amorphous Ba38B31Si31 oxide was studied in r²SCAN+rVV10 (remark: a learned potential made the glass), where its average BEC of B equals 2.10 e, its average BEC of Ba equals 2.63 e, its average BEC of O equals -1.77 e and its average BEC of Si equals 3.07 e.
Within PET-OMat-S (machine-learned potential), Ta₄Ru₂CoCu (space group Amm2) is found to have an E_f of -0.1 eV/atom.